{"formula": "SnSiGe2", "sg": "Imm2", "xc": "GGA-PBE", "unit-cell volume [Å³]": 412.1, "number of formula units Z": 4}
{"formula": "Ta4Ge3C", "sg": "P-43m", "xc": "DFT-LDA", "unit-cell volume (Z = 1) [Å³]": 162.2}
{"formula": "Hf2NbC2N", "sg": "Imm2", "xc": "PET-MAD-S 1.6 (machine-learned potential)", "unit-cell volume (Z = 2) [Å³]": 141.7}
{"formula": "ordered In1.5Al0.5Te3", "sg": "Cm", "xc": "DFT-LDA", "unit-cell volume [Å³]": 612.5, "number of atoms in the cell": 20}
{"formula": "PdTiTeO6", "sg": "P312", "xc": "r²SCAN", "unit-cell volume [Å³]": 105.8, "number of formula units Z": 1}
{"formula": "CdGaAsS", "sg": "R3m", "xc": "GGA-PBEsol", "unit-cell volume (hexagonal axes, Z = 3) [Å³]": 282.8, "volume per atom [Å³]": 23.56}
{"formula": "KGe2AsTe", "sg": "P42", "xc": "r²SCAN", "unit-cell volume [Å³]": 586.6, "number of formula units Z": 4}
{"formula": "NaCl", "xc": "SCAN", "unit-cell volume [Å³]": 171.1, "number of atoms in the cell": 8}
{"formula": "CO2", "sg": "Pbcn", "xc": "rVV10", "remark": "doubtful: two programs disagree under rVV10", "unit-cell volume [Å³]": 170.9, "number of atoms in the cell": 12}
{"formula": "Ba4Cu4TeSSe4", "sg": "P-1", "xc": "GGA-PBEsol", "unit-cell volume (14 atoms) [Å³]": 345.6, "volume per atom [Å³]": 24.69}
{"formula": "URhIn", "sg": "P-62m", "xc": "GGA-PBEsol", "unit-cell volume [Å³]": 180.4, "number of atoms in the cell": 9}
{"formula": "Ni4Cu2Be3Si3", "sg": "P-3m1", "xc": "r²SCAN", "unit-cell volume [Å³]": 121.1, "number of atoms in the cell": 12}
{"formula": "Rb2Ce2PaSe6", "sg": "C2/m", "xc": "r²SCAN+rVV10", "unit-cell volume [Å³]": 772.9, "number of formula units Z": 2}
{"formula": "PbCd2SnS4", "sg": "Pmmm", "xc": "GGA-PBEsol", "unit-cell volume (Z = 1) [Å³]": 176.1}
{"formula": "GdAl2", "sg": "Fd-3m", "xc": "r²SCAN, at 300 K with vibrations", "unit-cell volume (Z = 8) [Å³]": 497.0}
{"formula": "ScZr2ZnN", "sg": "P4/mmm", "xc": "r²SCAN+D3(BJ)+SOC", "unit-cell volume [Å³]": 84.59, "number of formula units Z": 1, "volume per atom [Å³]": 16.92}